Computed values

formula, symmetry, system, theory, remark, result
YSc2Ag2, "P4/mbm, No. 127", -, r2SCAN, -, worst-axis ρ_0λ 22.1 ×10⁻¹⁶ Ω m²; spin polarisation of the current -9 %
α-Ga4GeO8, -, Al_Ge defect, HSE06, further charges may be stable, ZPL (e⁻ capture at q = 0) 3.30 eV; E_rel (e⁻ capture at q = 0) 1.30 eV; mean phonon energy E_ph for capture of an electron by the 0 charge state 61 meV; lower bound on the HR factor for electron capture at charge 0 21.2; classical ΔE_b for nonradiative electron capture at charge 0 0.77 eV; emission maximum assuming radiative electron capture by a center of charge 0 2.00 eV
CaAl2O(BO3)2, "R-3c, No. 167", Si_B defect, r2SCAN with HSE06 band edges, -, ZPL (e⁻ capture at q = +1) 3.41 eV; E_rel (e⁻ capture at q = +1) 2.53 eV; mean phonon energy E_ph for capture of an electron by the +1 charge state 50 meV; lower bound on the HR factor for electron capture at charge +1 50.6; classical ΔE_b for nonradiative electron capture at charge +1 0.08 eV
Cs2NaRhCl6, "P-3m1, No. 164", -, PET-OMAD-S (machine-learned potential), -, lowest q = 0 optical phonon frequency ν_opt (minus sign if imaginary) 45.37 cm⁻¹